Calculated properties

r2SCAN run on Fe2Ge2Tm [I4/mmm, #139] finished: magnetic moment at the iron sites with 4f moments omitted = 2.74 Bohr magnetons, magnetic moment at the germanium sites with 4f moments omitted = -0.05 Bohr magnetons
r2SCAN+rVV10 run on Br12Pm7Rh [R-3, #148] finished: magnetic moment at the rhodium sites with 4f moments omitted = 0.07 Bohr magnetons